Calculated properties

Y4SeO3F4 (I4mm)
functional: SevenNet-0 (machine-learned potential)
conventional cell volume (24 atoms): 336.2 Å³

orthorhombic Al2InAs2Sb (Imm2, no. 44)
functional: PET-OMAD-S (machine-learned potential)
conventional cell volume (12 atoms): 316.3 Å³
volume per atom: 26.36 Å³